1. Hf2SnO6 in P21/c: r²SCANh unit cell volume 417.6 Å³, number of formula units Z 4, volume per atom 11.60 Å³
2. monoclinic ZnSn$_2$HgS$_4$ in C2/m: SevenNet-l3i5 (machine-learned potential) unit cell volume 376.2 Å³, number of atoms in the cell 16, volume per atom 23.51 Å³
3. monoclinic C$_{13}$H$_{16}$O$_3$ in P2$_1$: r²SCAN+rVV10 unit cell volume 542.1 Å³, number of formula units Z 2, volume per atom 8.470 Å³
4. U5Si4 in C2/m: DFT-r2SCAN unit cell volume 673.2 Å³, number of formula units Z 4
5. chalcopyrite CdSiSb$_2$: DFT-r2SCAN unit cell volume (16 atoms) 485.4 Å³, volume per atom 30.34 Å³
6. hexagonal NiHf$_5$Sb$_3$ in P6$_3$/mcm: DFT-r2SCAN unit cell volume 359.3 Å³, number of atoms in the cell 18, volume per atom 19.96 Å³
7. monoclinic PbNa$_2$S$_2$ in C2/c: DFT-r2SCAN unit cell volume 500.6 Å³, number of atoms in the cell 20
8. wurtzite GaAs in P63mc: CHGNet 0.3.0 (machine-learned potential) unit cell volume 96.27 Å³, number of formula units Z 2
9. trigonal Mg$_7$PbS$_6$Se$_2$ in P3m1: DFT-PBEsol unit cell volume 394.5 Å³, number of atoms in the cell 16
10. orthorhombic Zn$_4$CdTe$_4$Se in Imm2: r²SCAN+rVV10 unit cell volume 562.0 Å³, number of formula units Z 2
11. trigonal In$_5$AgNi$_2$Pd$_2$ in P3m1: DFT-PBEsol unit cell volume (Z = 1) 181.9 Å³
12. monoclinic Zr$_2$LaKO$_6$ in C2/m: MACE-MPA-0+D3(BJ) (machine-learned potential) unit cell volume 380.3 Å³, number of formula units Z 2, volume per atom 19.02 Å³
13. triclinic AgBaO$_4$ in P$\bar{1}$: LC-ωPBE unit cell volume (12 atoms) 186.3 Å³, volume per atom 15.52 Å³
14. B2 ZnLa: DFT-PBEsol unit cell volume 50.16 Å³, number of atoms in the cell 2
15. tetragonal AlNi$_4$Zr$_5$ in P4/m: DFT-PBEsol unit cell volume (10 atoms) 165.6 Å³
16. Cs2MgI4 in I4/mmm: r²SCAN+D3(BJ) unit cell volume (14 atoms) 638.3 Å³
17. monoclinic La$_4$Ba$_3$O$_9$ in Cc: DFT-HSE06 unit cell volume (Z = 4) 1129 Å³
18. orthorhombic Zn$_2$Ag$_5$Y in Immm: DFT-r2SCAN unit cell volume (16 atoms) 299.4 Å³
19. tetragonal Be$_4$Ag$_3$LiP$_4$ in I4mm: DFT-PBE unit cell volume 343.7 Å³, number of atoms in the cell 24
20. cubic GeF$_4$ in I$\bar{4}$3m: r²SCAN+rVV10 unit cell volume 146.4 Å³, number of formula units Z 2
21. rhombohedral Sc$_2$CoBiCaI$_4$ in R3m: r²SCAN+rVV10 unit cell volume (hexagonal axes, Z = 3) 857.5 Å³
22. hexagonal AlLuO$_3$ in P6$_3$/mmc: DFT-HSE06 unit cell volume (10 atoms) 113.7 Å³
23. rhombohedral Cu$_6$KCl$_{12}$ in R$\bar{3}$: r²SCAN+U+rVV10 unit cell volume (hexagonal axes) 1271 Å³, number of formula units Z 3
24. orthorhombic Ba$_3$GeO in Imma: r²SCAN+rVV10 unit cell volume (20 atoms) 608.8 Å³
25. Hf4CoP in P4/mcc: DFT-PBE unit cell volume 215.3 Å³, number of formula units Z 2
26. rhombohedral YAg$_2$RbCl$_6$ in R3: r²SCAN+rVV10 unit cell volume (hexagonal axes, 30 atoms) 815.4 Å³
27. hexagonal MgCN$_2$ in P6$_3$/mmc: PET-OMAD-S (machine-learned potential) unit cell volume (Z = 2) 86.72 Å³, volume per atom 10.84 Å³
28. hexagonal HgO in P6$_3$mc: SCAN unit cell volume (Z = 4) 139.7 Å³, volume per atom 17.46 Å³
29. triclinic Fe$_2$MgCsI$_8$ in P1: r²SCAN+U+rVV10 unit cell volume 466.3 Å³, number of atoms in the cell 12, volume per atom 38.86 Å³
30. tetragonal CuCo in P4/mmm: PET-OMat-S (machine-learned potential) unit cell volume (Z = 1) 22.81 Å³, volume per atom 11.41 Å³
31. monoclinic As$_2$SeSBr$_2$ in Pm: r²SCAN+rVV10 unit cell volume (6 atoms) 156.2 Å³, volume per atom 26.03 Å³
32. HfSiC2 in P63mc: DFT-PBE unit cell volume (Z = 2) 106.0 Å³, volume per atom 13.25 Å³